{"compound": "LaScRh", "space_group": "P4/nmm, no. 129", "method": "r2SCAN", "maximum ρλ over the transport axes [×10⁻¹⁶ Ω m²]": 13.8}
{"compound": "CaCo3Rh3As4", "space_group": "P-6m2", "method": "r2SCAN", "unscreened plasma frequency [eV]": 1.35, "root-mean-square Fermi velocity [×10⁵ m/s]": 1.45, "resistivity–mean free path product (ρλ) [×10⁻¹⁶ Ω m²]": 42.5, "smallest intraband plasma frequency [eV]": 1.23, "ω_p,max [eV]": 1.56, "best-axis ρλ [×10⁻¹⁶ Ω m²]": 34.3}
{"compound": "Ca3NiMnO6", "space_group": "R-3c, no. 167", "method": "r²SCAN+U", "mean local plus induced spin moment per Ni atom [μB]": 2, "mean local plus induced spin moment per Mn atom [μB]": 3}
{"compound": "AlN", "space_group": "F-43m", "system": "temperature: 300, grain: 20", "experiment": "AlN (P63mc): thermal conductivity 180 W/(m K) (substrate ceramic)", "method": "Boltzmann equation in r²SCAN", "average lattice thermal conductivity at room temperature from the Boltzmann transport equation with r2SCAN [W/(m·K)]": 312.65, "worst-direction phonon thermal conductivity k_ph at room temperature (Boltzmann transport, r2SCAN) [W/(m·K)]": 312.65, "max/min LTC anisotropy at room temperature (DFT-r2SCAN + BTE)": 1.00, "r2SCAN BTE mode-averaged phonon linewidth normalized by frequency at room temperature [%]": 0.20, "coherence fraction κ_C/(κ_P + κ_C) at room temperature from r2SCAN BTE calculations [%]": 1.00, "r²SCAN κ_l,avg at room temperature and grain size d = 20 nm [W/(m·K)]": 41.3}
{"compound": "Ba2PO3N", "space_group": "Pnma, no. 62", "method": "r²SCAN shifted to the HSE06 gap", "a-axis refractive index at 589 nm": 1.92, "refractive index n_b at 589 nm": 1.90, "index of refraction for c-polarized light (589 nm)": 1.91}
{"compound": "LiSn3Cl7", "space_group": "C2221, no. 20", "method": "r²SCAN+rVV10", "shortest Li–Cl bond length [Å]": 2.48, "shortest Sn–Cl bond length [Å]": 2.57}
{"compound": "CuTaS3", "space_group": "Pnma, no. 62", "system": "calculated at 600 K", "method": "r2SCAN", "median phonon group velocity (heat-carrying modes, minimum-κ direction) [km s⁻¹]": 1.6, "median relaxation time of heat-carrying phonons along the lowest-κ direction [ps]": 27}
{"compound": "CdHgZn5Se7", "space_group": "R3m, no. 160", "method": "r2SCAN", "lowest ω_opt(Γ) (< 0 if imaginary) [cm-1]": 19.22}
{"compound": "RbCrF6", "space_group": "R-3, no. 148", "system": "-3.6% isotropic strain within the (0001) plane", "method": "LDA+U", "volume per atom [Å³/atom]": 12.6}
{"compound": "ordered Na0.5Li0.5Sb", "space_group": "P21/c, no. 14", "method": "HSE06", "computed direct gap E_g^dir [eV]": 0.90}
{"compound": "KAs2", "space_group": "C2/m, no. 12", "method": "r²SCAN+rVV10", "hull distance [meV per atom]": 19, "E_coh per atom [eV/atom]": 2.80, "theoretical density [g/cm^3]": 3.68}
{"compound": "C8H9NO4S", "space_group": "P-1, no. 2", "method": "r²SCAN+rVV10 shifted to the HSE06 gap", "refractive index n for 589 nm light polarised at 39° to the c axis": 1.51, "RI at 589 nm (vibration direction 42° from a)": 1.88, "principal refractive index at 589 nm (15° from b)": 1.92}
{"compound": "BiMgAuTe3", "space_group": "P21/m, no. 11", "method": "r²SCAN+rVV10", "modulus of rigidity [GPa]": 14.5, "tensile modulus [GPa]": 38.1, "Poisson's ratio ν": 0.32, "theoretical density [g/cm^3]": 7.66, "B [GPa]": 34.0}
{"compound": "C-type Dy2O3", "system": "Co in an interstitial position", "method": "HSE06", "remark": "4f levels left out", "ε(0/-) − E_v [eV]": 4.98, "E_c − ε(0/-) [eV]": 0.50}
{"compound": "Mg3GaBi2", "space_group": "C2/m, no. 12", "method": "r²SCAN+rVV10", "interband imaginary permittivity ε″ at 0.5 eV": 27, "interband imaginary permittivity ε″ at 0.75 eV": 29, "interband imaginary permittivity ε″ at 1 eV": 25, "interband imaginary permittivity ε″ at 1.25 eV": 30, "interband imaginary permittivity ε″ at 1.5 eV": 35, "interband imaginary permittivity ε″ at 2 eV": 35}
{"compound": "LaSiTe3", "space_group": "R-3, no. 148", "system": "temperature: 300", "method": "Boltzmann equation in PET-MAD, on a structure that the potential relaxed and DFT didn't", "average lattice thermal conductivity at room temperature from the Boltzmann transport equation with a machine-learned potential [W/(m·K)]": 1.33, "phonon thermal conductivity in the direction of highest conductivity at room temperature from Boltzmann transport calculations with an ML potential [W/(m·K)]": 1.80, "κ_L along the lowest-κ direction at room temperature (MLIP, BTE) [W/(m·K)]": 0.39, "κ_L anisotropy (max/min) at room temperature from the phonon BTE with an ML potential": 4.65, "mean phonon thermal conductivity κ_ph at room temperature for isotopically pure material (Boltzmann transport, machine-learned force field) [W/(m·K)]": 1.35, "avg. phonon linewidth/frequency (300 K, BTE, ML potential) [%]": 1.63}
{"compound": "Sc2AgSi2", "space_group": "P4/mbm, no. 127", "method": "r2SCAN", "basal-plane resistivity due to electron-phonon scattering at room temperature [uOhm cm]": 32.26, "c-axis resistivity due to electron-phonon scattering at room temperature [uOhm cm]": 37.82, "e-ph coupling constant": 0.430, "electron mean free path at room temperature [nm]": 5.267}
{"compound": "HgGe2S2", "space_group": "R-3m", "method": "r²SCAN+rVV10", "hull distance [meV per atom]": 58, "E_coh per atom [eV/atom]": 3.19, "theoretical density [g/cm^3]": 5.88, "formation enthalpy with spin-orbit coupling [eV/atom]": -0.166}
{"compound": "MgGa2TiO6", "space_group": "R3, no. 146", "method": "r2SCAN", "average Bader charge of Mg [e]": 1.76, "average Bader charge of Ga [e]": 2.00, "average Bader charge of Ti [e]": 2.35, "average Bader charge of O [e]": -1.35}
{"compound": "Sr2ZrRuO6", "space_group": "Fm-3m, no. 225", "method": "r2SCAN", "magnetic moment per atom [μ_B/atom]": 0.20}
{"compound": "fcc Y", "space_group": "Fm-3m, no. 225", "method": "r2SCAN", "4d-projected local density of states at the Fermi level per eV per yttrium atom": 1.45}
{"compound": "cubic HoTe(100)/cubic BaZrO3(100) junction, fit 2", "method": "r²SCAN+rVV10", "d_min (film–substrate) [Å]": 2.23, "interface dipole barrier [eV]": 1.15}
{"compound": "BaAg2GeSeS3", "space_group": "Cm", "system": "electrons", "method": "r²SCAN + SOC", "remark": "The undoped crystal's own electrons and holes change the coefficient by 10 μV/K or more up to 10¹⁸ per cm³ at 900 K, and the second set's often at heavier doping and lower temperature too. Those values hang on the gap, and on giving electrons and holes the same relaxation time. r2SCAN usually makes a gap too narrow. HSE06 gives these bands a gap of 1.44 eV", "thermoelectric power at 600 K and a carrier density of 1e+18 cm⁻³ [uV/K]": -394, "thermoelectric power at 600 K and a carrier density of 1e+19 cm⁻³ [uV/K]": -205, "thermoelectric power at 600 K and a carrier density of 1e+20 cm⁻³ [uV/K]": -74}
{"compound": "amorphous Hf86Al14 oxynitride with 49% N", "method": "r²SCAN with HSE06's shift", "remark": "a learned potential made the glass", "computed Tauc bandgap E_g [eV]": 3.371, "refractive index (633 nm)": 2.418}